First-principles data

* AgCd₂GaTe₄ (space group I-42m, No. 121), n-type carriers: HSE06 + spin-orbit coupling thermoelectric power at 300 K and a carrier density of 1e+18 cm⁻³ -204 uV/K, thermoelectric power at 300 K and a carrier density of 1e+19 cm⁻³ -67 uV/K
* La₃SiN₄F (space group Pnma, No. 62), n-type carriers: HSE06 + spin-orbit coupling thermoelectric power at 300 K and a carrier density of 1e+18 cm⁻³ -505 uV/K, thermoelectric power at 300 K and a carrier density of 1e+19 cm⁻³ -309 uV/K, thermoelectric power at 300 K and a carrier density of 1e+20 cm⁻³ -135 uV/K, thermoelectric power at 300 K and a carrier density of 1e+21 cm⁻³ -31 uV/K
* ZnMoO₄ (space group P2/c, No. 13), n-type carriers: HSE06 + spin-orbit coupling thermoelectric power at 300 K and a carrier density of 1e+18 cm⁻³ -522 uV/K, thermoelectric power at 300 K and a carrier density of 1e+19 cm⁻³ -326 uV/K, thermoelectric power at 300 K and a carrier density of 1e+20 cm⁻³ -148 uV/K, thermoelectric power at 300 K and a carrier density of 1e+21 cm⁻³ -45 uV/K
* Cs₂P₃ (space group Fmmm, No. 69), n-type carriers: r²SCAN + spin-orbit coupling (remark: The undoped crystal's own electrons and holes change the coefficient by 10 μV/K or more up to 10¹⁸ per cm³ at 900 K, and the second set's often at heavier doping and lower temperature too. Those values hang on the gap, and on giving electrons and holes the same relaxation time. r2SCAN usually makes a gap too narrow. HSE06 gives these bands a gap of 1.37 eV) thermoelectric power at 300 K and a carrier density of 1e+18 cm⁻³ -485 uV/K, thermoelectric power at 300 K and a carrier density of 1e+19 cm⁻³ -293 uV/K, thermoelectric power at 300 K and a carrier density of 1e+20 cm⁻³ -141 uV/K, thermoelectric power at 300 K and a carrier density of 1e+21 cm⁻³ -42 uV/K
* Ca₄YO(BO₃)₃ (space group Cm, No. 8), holes in the valence band: r²SCAN + spin-orbit coupling thermoelectric power at 300 K and a carrier density of 1e+18 cm⁻³ 683 uV/K, thermoelectric power at 300 K and a carrier density of 1e+19 cm⁻³ 485 uV/K, thermoelectric power at 300 K and a carrier density of 1e+20 cm⁻³ 291 uV/K, thermoelectric power at 300 K and a carrier density of 1e+21 cm⁻³ 116 uV/K
* SrZrF₆ (space group Cmme, No. 67), holes in the valence band: HSE06 + spin-orbit coupling thermoelectric power at 300 K and a carrier density of 1e+18 cm⁻³ 696 uV/K, thermoelectric power at 300 K and a carrier density of 1e+19 cm⁻³ 498 uV/K, thermoelectric power at 300 K and a carrier density of 1e+20 cm⁻³ 304 uV/K, thermoelectric power at 300 K and a carrier density of 1e+21 cm⁻³ 141 uV/K
* CsAlF4·2H2O (space group C2/c), electrons: HSE06 + spin-orbit coupling thermoelectric power at 300 K and a carrier density of 1e+18 cm⁻³ -405 uV/K, thermoelectric power at 300 K and a carrier density of 1e+19 cm⁻³ -214 uV/K, thermoelectric power at 300 K and a carrier density of 1e+20 cm⁻³ -69 uV/K
* ReP₃ (space group Pnma, No. 62), n-type carriers: r²SCAN + spin-orbit coupling (remark: The undoped crystal's own electrons and holes change the coefficient by 10 μV/K or more up to 10¹⁹ per cm³ at 300 K, up to 10²⁰ at 600 K and up to 10²⁰ at 900 K, and the second set's often at heavier doping and lower temperature too. Those values hang on the gap, and on giving electrons and holes the same relaxation time. r2SCAN usually makes a gap too narrow) thermoelectric power at 300 K and a carrier density of 1e+18 cm⁻³ -127 uV/K, thermoelectric power at 300 K and a carrier density of 1e+19 cm⁻³ -301 uV/K, thermoelectric power at 300 K and a carrier density of 1e+20 cm⁻³ -187 uV/K, thermoelectric power at 300 K and a carrier density of 1e+21 cm⁻³ -93 uV/K
* K₃Rh(C₂O₄)₂Cl₂·4H₂O (space group C2/m, No. 12), n-type carriers: r²SCAN + spin-orbit coupling (remark: The electrons are so heavy that they may hop rather than move in bands, which the calculation assumes) thermoelectric power at 300 K and a carrier density of 1e+18 cm⁻³ -733 uV/K, thermoelectric power at 300 K and a carrier density of 1e+19 cm⁻³ -535 uV/K, thermoelectric power at 300 K and a carrier density of 1e+20 cm⁻³ -335 uV/K, thermoelectric power at 300 K and a carrier density of 1e+21 cm⁻³ -123 uV/K
* cassiterite (SnO₂), n-type carriers: HSE06 + spin-orbit coupling thermoelectric power at 300 K and a carrier density of 1e+18 cm⁻³ -306 uV/K, thermoelectric power at 300 K and a carrier density of 1e+19 cm⁻³ -130 uV/K, thermoelectric power at 300 K and a carrier density of 1e+20 cm⁻³ -33 uV/K
* BaSr2S3 (space group P-3m1), electrons: HSE06 + spin-orbit coupling thermoelectric power at 300 K and a carrier density of 1e+18 cm⁻³ -499 uV/K, thermoelectric power at 300 K and a carrier density of 1e+19 cm⁻³ -303 uV/K, thermoelectric power at 300 K and a carrier density of 1e+20 cm⁻³ -127 uV/K, thermoelectric power at 300 K and a carrier density of 1e+21 cm⁻³ -31 uV/K
* K₂TeS₃ (space group P2₁/c, No. 14), holes in the valence band: r²SCAN + spin-orbit coupling (remark: The holes are so heavy that they may hop rather than move in bands, which the calculation assumes) thermoelectric power at 300 K and a carrier density of 1e+18 cm⁻³ 747 uV/K, thermoelectric power at 300 K and a carrier density of 1e+19 cm⁻³ 549 uV/K, thermoelectric power at 300 K and a carrier density of 1e+20 cm⁻³ 350 uV/K, thermoelectric power at 300 K and a carrier density of 1e+21 cm⁻³ 146 uV/K
* Hg2GeSiP4 (space group I-4), holes: HSE06 + spin-orbit coupling thermoelectric power at 300 K and a carrier density of 1e+18 cm⁻³ 397 uV/K, thermoelectric power at 300 K and a carrier density of 1e+19 cm⁻³ 228 uV/K, thermoelectric power at 300 K and a carrier density of 1e+20 cm⁻³ 125 uV/K, thermoelectric power at 300 K and a carrier density of 1e+21 cm⁻³ 53 uV/K
* Na₅WO₄N (space group Cmc2₁, No. 36), n-type carriers: r²SCAN + spin-orbit coupling thermoelectric power at 300 K and a carrier density of 1e+18 cm⁻³ -623 uV/K, thermoelectric power at 300 K and a carrier density of 1e+19 cm⁻³ -426 uV/K, thermoelectric power at 300 K and a carrier density of 1e+20 cm⁻³ -236 uV/K, thermoelectric power at 300 K and a carrier density of 1e+21 cm⁻³ -84 uV/K
* MgAl2O4 (space group Cmcm), holes: r²SCAN + spin-orbit coupling thermoelectric power at 300 K and a carrier density of 1e+18 cm⁻³ 676 uV/K, thermoelectric power at 300 K and a carrier density of 1e+19 cm⁻³ 479 uV/K, thermoelectric power at 300 K and a carrier density of 1e+20 cm⁻³ 286 uV/K, thermoelectric power at 300 K and a carrier density of 1e+21 cm⁻³ 123 uV/K
* RhSiTe (space group P2₁/c, No. 14), holes in the valence band: r²SCAN + spin-orbit coupling (remark: The undoped crystal's own electrons and holes change the coefficient by 10 μV/K or more up to 10¹⁸ per cm³ at 600 K and up to 10¹⁹ at 900 K, and the second set's often at heavier doping and lower temperature too. Those values hang on the gap, and on giving electrons and holes the same relaxation time. r2SCAN usually makes a gap too narrow. HSE06 gives these bands a gap of 0.95 eV) thermoelectric power at 300 K and a carrier density of 1e+18 cm⁻³ 550 uV/K, thermoelectric power at 300 K and a carrier density of 1e+19 cm⁻³ 354 uV/K, thermoelectric power at 300 K and a carrier density of 1e+20 cm⁻³ 173 uV/K, thermoelectric power at 300 K and a carrier density of 1e+21 cm⁻³ 63 uV/K
* triclinic BiNbO₄, n-type carriers: HSE06 + spin-orbit coupling thermoelectric power at 300 K and a carrier density of 1e+18 cm⁻³ -702 uV/K, thermoelectric power at 300 K and a carrier density of 1e+19 cm⁻³ -504 uV/K, thermoelectric power at 300 K and a carrier density of 1e+20 cm⁻³ -308 uV/K, thermoelectric power at 300 K and a carrier density of 1e+21 cm⁻³ -121 uV/K
* Hg₄ZnTe₅ (space group R3m, No. 160), n-type carriers: r²SCAN + spin-orbit coupling (remark: The undoped crystal's own electrons and holes change the coefficient by 10 μV/K or more up to 10¹⁸ per cm³ at 300 K, up to 10¹⁹ at 600 K and up to 10¹⁹ at 900 K, and the second set's often at heavier doping and lower temperature too. Those values hang on the overlap, and on giving electrons and holes the same relaxation time. r2SCAN can close a real gap) thermoelectric power at 300 K and a carrier density of 1e+18 cm⁻³ -79 uV/K, thermoelectric power at 300 K and a carrier density of 1e+19 cm⁻³ -55 uV/K
* orthorhombic CaCl₂ (space group Pnnm, No. 58), n-type carriers: HSE06 + spin-orbit coupling thermoelectric power at 300 K and a carrier density of 1e+18 cm⁻³ -485 uV/K, thermoelectric power at 300 K and a carrier density of 1e+19 cm⁻³ -291 uV/K, thermoelectric power at 300 K and a carrier density of 1e+20 cm⁻³ -128 uV/K, thermoelectric power at 300 K and a carrier density of 1e+21 cm⁻³ -56 uV/K
* AgAl(SO₄)₂ (space group C2/m, No. 12), holes in the valence band: HSE06 + spin-orbit coupling thermoelectric power at 300 K and a carrier density of 1e+18 cm⁻³ 744 uV/K, thermoelectric power at 300 K and a carrier density of 1e+19 cm⁻³ 546 uV/K, thermoelectric power at 300 K and a carrier density of 1e+20 cm⁻³ 348 uV/K, thermoelectric power at 300 K and a carrier density of 1e+21 cm⁻³ 156 uV/K
* Be₂SnSiP₄ (space group I-4, No. 82), n-type carriers: r²SCAN + spin-orbit coupling thermoelectric power at 300 K and a carrier density of 1e+18 cm⁻³ -369 uV/K, thermoelectric power at 300 K and a carrier density of 1e+19 cm⁻³ -185 uV/K, thermoelectric power at 300 K and a carrier density of 1e+20 cm⁻³ -68 uV/K, thermoelectric power at 300 K and a carrier density of 1e+21 cm⁻³ -43 uV/K
* ErAgSn (space group P6₃mc, No. 186), n-type carriers: r²SCAN + spin-orbit coupling (remark: The undoped crystal's own electrons and holes change the coefficient by 10 μV/K or more up to 10²¹ per cm³ at 300 K, up to 10²¹ at 600 K and up to 10²¹ at 900 K, and the second set's often at heavier doping and lower temperature too. Those values hang on the overlap, and on giving electrons and holes the same relaxation time. r2SCAN can close a real gap. In the DFT code and without spin-orbit coupling, HSE06 gives these bands no gap) thermoelectric power at 300 K and a carrier density of 1e+18 cm⁻³ -14 uV/K, thermoelectric power at 300 K and a carrier density of 1e+19 cm⁻³ -14 uV/K, thermoelectric power at 300 K and a carrier density of 1e+20 cm⁻³ -13 uV/K, thermoelectric power at 300 K and a carrier density of 1e+21 cm⁻³ -13 uV/K
* NaZn₄As₃ (space group R-3m, No. 166), n-type carriers: HSE06 + spin-orbit coupling thermoelectric power at 300 K and a carrier density of 1e+18 cm⁻³ -526 uV/K, thermoelectric power at 300 K and a carrier density of 1e+19 cm⁻³ -329 uV/K, thermoelectric power at 300 K and a carrier density of 1e+20 cm⁻³ -145 uV/K, thermoelectric power at 300 K and a carrier density of 1e+21 cm⁻³ -31 uV/K
* half-Heusler TaRuSb, n-type carriers: HSE06 + spin-orbit coupling thermoelectric power at 300 K and a carrier density of 1e+18 cm⁻³ -449 uV/K, thermoelectric power at 300 K and a carrier density of 1e+19 cm⁻³ -255 uV/K, thermoelectric power at 300 K and a carrier density of 1e+20 cm⁻³ -94 uV/K, thermoelectric power at 300 K and a carrier density of 1e+21 cm⁻³ -44 uV/K
* LiTaO₃ (space group Cmcm, No. 63), n-type carriers: r²SCAN + spin-orbit coupling thermoelectric power at 300 K and a carrier density of 1e+18 cm⁻³ -478 uV/K, thermoelectric power at 300 K and a carrier density of 1e+19 cm⁻³ -284 uV/K, thermoelectric power at 300 K and a carrier density of 1e+20 cm⁻³ -125 uV/K, thermoelectric power at 300 K and a carrier density of 1e+21 cm⁻³ -33 uV/K
* Cu₂MgSnSe₄ (space group I-4, No. 82), holes in the valence band: r²SCAN + spin-orbit coupling (remark: The undoped crystal's own electrons and holes change the coefficient by 10 μV/K or more up to 10¹⁸ per cm³ at 300 K, up to 10¹⁹ at 600 K and up to 10²⁰ at 900 K, and the second set's often at heavier doping and lower temperature too. Those values, of which some even have their sign reversed, hang on the gap, and on giving electrons and holes the same relaxation time. r2SCAN usually makes a gap too narrow. HSE06 gives these bands a gap of 0.93 eV) thermoelectric power at 300 K and a carrier density of 1e+18 cm⁻³ 529 uV/K, thermoelectric power at 300 K and a carrier density of 1e+19 cm⁻³ 359 uV/K, thermoelectric power at 300 K and a carrier density of 1e+20 cm⁻³ 190 uV/K, thermoelectric power at 300 K and a carrier density of 1e+21 cm⁻³ 79 uV/K
* Li2BeSiO4 (space group Pc), holes: HSE06 + spin-orbit coupling thermoelectric power at 300 K and a carrier density of 1e+18 cm⁻³ 670 uV/K, thermoelectric power at 300 K and a carrier density of 1e+19 cm⁻³ 472 uV/K, thermoelectric power at 300 K and a carrier density of 1e+20 cm⁻³ 281 uV/K, thermoelectric power at 300 K and a carrier density of 1e+21 cm⁻³ 133 uV/K
* tetragonal InTe (space group I4/mcm, No. 140), holes in the valence band: HSE06 + spin-orbit coupling thermoelectric power at 300 K and a carrier density of 1e+18 cm⁻³ 177 uV/K, thermoelectric power at 300 K and a carrier density of 1e+19 cm⁻³ 185 uV/K, thermoelectric power at 300 K and a carrier density of 1e+20 cm⁻³ 49 uV/K
* Ba₂Zr₇O₁₆ (space group R-3, No. 148), n-type carriers: r²SCAN + spin-orbit coupling thermoelectric power at 300 K and a carrier density of 1e+18 cm⁻³ -671 uV/K, thermoelectric power at 300 K and a carrier density of 1e+19 cm⁻³ -473 uV/K, thermoelectric power at 300 K and a carrier density of 1e+20 cm⁻³ -274 uV/K, thermoelectric power at 300 K and a carrier density of 1e+21 cm⁻³ -80 uV/K
* SrTeS₂ (space group C2/c, No. 15), n-type carriers: HSE06 + spin-orbit coupling thermoelectric power at 300 K and a carrier density of 1e+18 cm⁻³ -442 uV/K, thermoelectric power at 300 K and a carrier density of 1e+19 cm⁻³ -247 uV/K, thermoelectric power at 300 K and a carrier density of 1e+20 cm⁻³ -94 uV/K, thermoelectric power at 300 K and a carrier density of 1e+21 cm⁻³ -47 uV/K
* Sr2HfSnO6 (space group P21/c), holes: r²SCAN + spin-orbit coupling thermoelectric power at 300 K and a carrier density of 1e+18 cm⁻³ 760 uV/K, thermoelectric power at 300 K and a carrier density of 1e+19 cm⁻³ 562 uV/K, thermoelectric power at 300 K and a carrier density of 1e+20 cm⁻³ 364 uV/K, thermoelectric power at 300 K and a carrier density of 1e+21 cm⁻³ 169 uV/K
* CuZn₃InS₅ (space group P1, No. 1), holes in the valence band: r²SCAN + spin-orbit coupling (remark: The undoped crystal's own electrons and holes change the coefficient by 10 μV/K or more up to 10¹⁸ per cm³ at 900 K, and the second set's often at heavier doping and lower temperature too. Those values hang on the gap, and on giving electrons and holes the same relaxation time. r2SCAN usually makes a gap too narrow. HSE06 gives these bands a gap of 2.18 eV) thermoelectric power at 300 K and a carrier density of 1e+18 cm⁻³ 581 uV/K, thermoelectric power at 300 K and a carrier density of 1e+19 cm⁻³ 385 uV/K, thermoelectric power at 300 K and a carrier density of 1e+20 cm⁻³ 206 uV/K, thermoelectric power at 300 K and a carrier density of 1e+21 cm⁻³ 81 uV/K